First-principles data

Q: What does PBEsol give for a neutral N interstitial in BaTa5O8 (P4/m) (28-atom cell)?
A: The density of states within about 0.4 eV of the Fermi level is 0.238 states/eV per atom.

Q: What does PBEsol give for monoclinic PbCd₃Se₂Te₂ (Cm)?
A: The energy of formation is -0.39 eV per atom.

Task: estimate the r2SCAN+rVV10 result for Cs2KNbTe4 (I-42m).
Answer: distance to the next valence band 0.00 eV

Q: What does PBEsol give for Hf4IrAu (P4/mmm)?
A: The density of states within about 0.4 eV of the Fermi level is 0.582 states/eV per atom.